At the r2SCAN with HSE06 band edges level, O vacancy in BaMoO4 (space group P21/m) (site 2e at 0.8 0.25 0.79) (remark: further charges may be stable) shows a ZPL energy for hole capture by the +1 charge state of 2.88 eV, a lattice relaxation energy for hole capture by the +1 charge state of 0.91 eV, a mean phonon energy of the q → q + 1 hole-capture transition with q = +1 of 81 meV, a lower bound on the HR factor for hole capture at charge +1 of 11.3, a classical barrier for nonradiative hole capture in charge state +1 of 1.06 eV and a PL band maximum ħω_max for radiative capture of a VBM hole in charge state +1 of 1.97 eV.
According to r2SCAN, CaIn₁₅Mg₄ (space group P4/mmm, no. 123) has a ΔEf of -0.14 eV/atom.
At the r2SCAN+rVV10 level, NiSr₂Zn (space group R3m, no. 160) shows an average volume of strontium atoms by Bader partitioning of 34.7 Å³, an average volume of nickel atoms by Bader partitioning of 28.1 Å³ and an average volume of zinc atoms by Bader partitioning of 25.4 Å³.
According to r2SCAN + SOC, Cs₃S₈Y₃Zr (space group R-3m, no. 166) has a valence-band spin splitting of 0.00 meV, a valence-band spin-splitting coefficient α of 0.00 eV Å, a spin-orbit-induced spin splitting in the conduction band of 0.00 meV and a spin-splitting strength α in the conduction band of 0.00 eV Å.
At the r2SCAN+rVV10 shifted to the HSE06 gap level, Janus SnSeS (space group P3m1) shows a static index of refraction (electronic only) of 2.85, a high-frequency dielectric constant of 8.12, a refractive index at 589 nm of 3.27, a static electronic birefringence of 0.118, a birefringence value (Δn) at λ = 589 nm of 0.091 and a direct absorption edge (α = 1 μm⁻¹) of 2.21 eV.
According to r2SCAN+rVV10, amorphous 54.8SnO₂·14.3In₂O₃·26.2GeO₂·4.8Al₂O₃ (remark: a learned potential made the glass; this method failed its lab check; its conductivities tend to be low) has a κAF(100 K) of 0.403 W/m·K, a κAF(150 K) of 0.534 W/m·K, a κAF(200 K) of 0.624 W/m·K, a κAF(250 K) of 0.688 W/m·K, a κAF(400 K) of 0.789 W/m·K and a κAF(500 K) of 0.821 W/m·K.
According to r2SCAN with HSE06 band edges, N on the W site in N₄Sr₃W (space group Pmn2₁, no. 31) has an ε(+2/+1) − Ev of 1.52 eV, an Ec − ε(+2/+1) of 1.61 eV, an ε(+1/−1) − Ev of 1.86 eV and an Ec − ε(+1/−1) of 1.26 eV.
According to HSE06, B on Si's site next to Sn on Si's site in diamond cubic Si (space group Fd-3m) (remark: shallow levels aren't counted) has a q (only stable state) of -1 e.